Calculated properties

Ni2La3RaO8 (space group Amm2, No. 38) | r2SCAN+U | hull distance: 36 meV per atom | calculated density: 7.57 g/cm3 | ΔHf (incl. SOC): -2.773 eV/atom
HfNa2GeSe4 (space group P2/m, No. 10) | DFT (r2SCAN) | hull distance: 43 meV per atom | cohesive energy: 3.99 eV/atom | calculated density: 5.43 g/cm3 | ΔHf (incl. SOC): -1.172 eV/atom
TaAg2TlS4 (space group Ama2, No. 40) | r2SCAN+rVV10 | hull distance: 43 meV per atom | cohesive energy: 4.26 eV/atom | calculated density: 5.69 g/cm3 | ΔHf (incl. SOC): -0.573 eV/atom
Ag3Br2F (space group Cmc21) | DFT (r2SCAN) | hull distance: 10 meV per atom | cohesive energy: 2.71 eV/atom | calculated density: 6.44 g/cm3
TiCuKTeSeS (space group P21/m, No. 11) | DFT (r2SCAN) | hull distance: 32 meV per atom | cohesive energy: 3.95 eV/atom | calculated density: 4.57 g/cm3 | ΔHf (incl. SOC): -1.087 eV/atom
V2O3F3 (space group P1, No. 1) | r2SCAN+U | hull distance: 23 meV per atom | calculated density: 3.44 g/cm3
LuSmS3 (space group Cmcm, No. 63) | DFT (r2SCAN) (remark: 4f levels left out) | hull distance: 0.0 meV per atom | calculated density: 6.21 g/cm3
C10H8N4 (space group P-1) | r2SCAN+rVV10 | hull distance: 300 meV per atom | cohesive energy: 5.11 eV/atom | calculated density: 1.45 g/cm3
TlCeCdTe3 (space group Cmcm) | r2SCAN+rVV10 | hull distance: 16 meV per atom | cohesive energy: 3.58 eV/atom | calculated density: 6.77 g/cm3 | ΔHf (incl. SOC): -0.956 eV/atom
Li5SbO4 (space group P21/m, No. 11) | DFT (r2SCAN) | hull distance: 72 meV per atom | cohesive energy: 4.05 eV/atom | calculated density: 3.29 g/cm3 | ΔHf (incl. SOC): -1.864 eV/atom
ZnS (space group P3m1, No. 156) | DFT (r2SCAN) | hull distance: 0.0 meV per atom | cohesive energy: 3.19 eV/atom | calculated density: 4.13 g/cm3 [experiment: ZnS (phase not stated): density 4.08 g/cm³ (CVD); ZnS (zinc blende, F-43m): cohesive energy 609 kJ/mol]
Ti2Na5S6 (space group C2/c, No. 15) | DFT (r2SCAN) | hull distance: 34 meV per atom | cohesive energy: 3.97 eV/atom | calculated density: 2.12 g/cm3
ReRb2Br4F2 (space group C2/m, No. 12) | r2SCAN+rVV10 | hull distance: 42 meV per atom | cohesive energy: 3.64 eV/atom | calculated density: 4.73 g/cm3 | ΔHf (incl. SOC): -1.701 eV/atom
Cs2Zn5(HPO4)6·4H2O (space group P-1) | r2SCAN+rVV10 | hull distance: 4 meV per atom | cohesive energy: 4.45 eV/atom | calculated density: 3.16 g/cm3
Na2MgSe2 (space group Ibam) | r2SCAN+rVV10 | hull distance: 31 meV per atom | cohesive energy: 3.23 eV/atom | calculated density: 3.04 g/cm3
Cs8I4Cl3F (space group R-3m, No. 166) | r2SCAN+rVV10 | hull distance: 73 meV per atom | cohesive energy: 3.13 eV/atom | calculated density: 3.84 g/cm3 | ΔHf (incl. SOC): -2.065 eV/atom
C12H14N2O7S (space group P-1, No. 2) | r2SCAN+rVV10 | hull distance: 175 meV per atom | cohesive energy: 4.86 eV/atom | calculated density: 1.66 g/cm3
Th2PON (space group P3m1, No. 156) | DFT (r2SCAN) | hull distance: 0.0 meV per atom | cohesive energy: 7.15 eV/atom | calculated density: 9.01 g/cm3 | ΔHf (incl. SOC): -2.573 eV/atom
RbCuAu2S2 (space group C2/m) | r2SCAN+rVV10 | hull distance: 17 meV per atom | cohesive energy: 3.64 eV/atom | calculated density: 6.66 g/cm3 | ΔHf (incl. SOC): -0.511 eV/atom
Ba4SbAsI2 (space group P2/m, No. 10) | r2SCAN+rVV10 | hull distance: 8 meV per atom | cohesive energy: 3.91 eV/atom | calculated density: 4.80 g/cm3 | ΔHf (incl. SOC): -1.700 eV/atom
Fe2CuCsI8 (space group C2/m, No. 12) | r2SCAN+U+rVV10 | hull distance: 107 meV per atom | calculated density: 4.57 g/cm3 | ΔHf (incl. SOC): -0.458 eV/atom
Dy5Mo2O12 (space group C2) | r2SCAN+U (remark: 4f levels left out) | hull distance: 0.0 meV per atom | calculated density: 7.94 g/cm3 | net non-4f magnetic moment: 0.00 μB per formula unit
C4H10Co2Cs2O12P4 (space group P21/c, No. 14) | r2SCAN+rVV10 | hull distance: 50 meV per atom | cohesive energy: 4.71 eV/atom | calculated density: 3.06 g/cm3
Ca2PtSnO6 (space group P21/c) | DFT (r2SCAN) | hull distance: 37 meV per atom | cohesive energy: 5.13 eV/atom | calculated density: 6.79 g/cm3 | ΔHf (incl. SOC): -2.119 eV/atom
SiSe (space group Cmc21) | r2SCAN+rVV10 | hull distance: 47 meV per atom | cohesive energy: 4.09 eV/atom | calculated density: 3.64 g/cm3
C18H10FeN6Ni (space group Pnnm) | r2SCAN+rVV10 | hull distance: 340 meV per atom | cohesive energy: 5.39 eV/atom | calculated density: 1.77 g/cm3
Ca3(SO4)3·2H2O (space group C2, No. 5) | DFT (r2SCAN) | hull distance: 17 meV per atom | cohesive energy: 4.71 eV/atom | calculated density: 2.80 g/cm3
TcLi2Na2O4 (space group C2/m, No. 12) | DFT (r2SCAN) | hull distance: 21 meV per atom | cohesive energy: 4.40 eV/atom | calculated density: 3.65 g/cm3
Ca4As2Te (space group Fd-3m, No. 227) | r2SCAN+rVV10 | hull distance: 107 meV per atom | cohesive energy: 3.94 eV/atom | calculated density: 2.99 g/cm3 | ΔHf (incl. SOC): -1.441 eV/atom
Mg7Si8O22F2 (space group Pnnm, No. 58) | DFT (r2SCAN) | hull distance: 0.0 meV per atom | cohesive energy: 6.04 eV/atom | calculated density: 2.94 g/cm3
Ti2Al2BaO8 (space group P-3, No. 147) | DFT (r2SCAN) | hull distance: 60 meV per atom | cohesive energy: 6.48 eV/atom | calculated density: 3.24 g/cm3
SbClF10 (space group Pbcm, No. 57) | r2SCAN+rVV10 | hull distance: 0.0 meV per atom | cohesive energy: 2.68 eV/atom | calculated density: 3.37 g/cm3 | ΔHf (incl. SOC): -1.594 eV/atom